When ThMg3Rh4 [#166] is calculated with DFT (r2SCAN), the unscreened Drude ħω_p is 3.41 eV, the minimum principal-axis bare plasma energy ħω_p,min is 2.37 eV, the lowest volume plasmon energy Ep is 14.56 eV, the solar energy absorption of an opaque layer is 43 %, the daylight transmittance of a 10 nm film is 18 % and the width of the hyperbolic frequency range is 0.00 eV. When Cu2Zr2O5 [#2] is calculated with DFT (r2SCAN), the crystallographic density Dx is 5.18 g cm⁻³, the decomposition energy (negative if stable) is 144 meV/atom and the cohesive energy Ec is 6.23 eV/atom. We ran r2SCAN+U shifted to the HSE06 gap on Li4PbFeO6 [C2] and found that its calculated energy difference ΔE (absorption onset minus band gap) is 0.13 eV, its direct-transition absorption onset at α = 10 × 10⁴ cm⁻¹ is 2.78 eV, its direct contribution to the absorption coefficient at 589 nm is 3.4 per μm and its theoretical maximum power conversion efficiency of a 0.5 μm thick solar cell from direct absorption is 16.0 %. When NaCrSi2O6 [#15] is calculated with r2SCAN+U, the mh* along b is 3.4 m_e, the hole effective mass mh* at 17° from the (001) normal is 4.9 m_e and the hole band mass in a direction inclined at 17° to [100] is 10 m_e. When Ag3Bi3SnS8 [#166] is calculated with DFT (r2SCAN), the VB1–VB2 splitting is 0.09 eV. When NaLiMgSe2 [P3m1] is calculated with hybrid DFT (HSE06), the calculated smallest direct band-gap energy Eg,dir is 3.10 eV, the calculated band gap with SOC is 2.97 eV and the calculated smallest direct gap including spin–orbit coupling (SOC) is 2.97 eV. We ran DFT (r2SCAN) on Sr2Zn3AlGe4 [P-4m2] and found that its optical absorption per unit volume of a small spherical particle in water between 400 and 700 nm is 11 μm²/μm³ and its optical absorption per unit volume of a small spherical particle in water between 700 and 1350 nm is 6.1 μm²/μm³. We ran DFT (r2SCAN) on Ta2Pd3Pt4 [#12] and found that its mean Bader atomic volume of tantalum is 12.2 Å³, its mean Bader atomic volume of palladium is 14.9 Å³ and its mean Bader atomic volume of platinum is 17.4 Å³.